DFT results

Task: estimate the Boltzmann equation in r2SCAN, with La's mass set to 45 result for monoclinic lanthanum magnesium titanate (space group #14) (temperature: 300, mass of: La, mass: 45.0).
Answer: share of κ_lat due to interband phonon tunnelling at 300 K (r2SCAN, Boltzmann equation, mass substitution on one element) 13.33 %, relative weight of four-phonon processes in the scattering of heat-conducting phonons at 300 K after changing the mass of one atomic species (r2SCAN Boltzmann transport) 7.0 %, phonon mean free path at 50% cumulative lattice thermal conductivity at 300 K (BTE, r2SCAN, one element's mass changed) 30.9 nm, lattice thermal conductivity along the a axis at 300 K from the Boltzmann transport equation in r2SCAN with the atomic mass of one element changed 6.07 W/(m K), κ_L along b at 300 K (r2SCAN, phonon BTE, modified mass for one element) 5.05 W/(m K) and r²SCAN Boltzmann transport lattice thermal conductivity κ_lat along c at 300 K with an artificial mass for one element 5.82 W/(m K)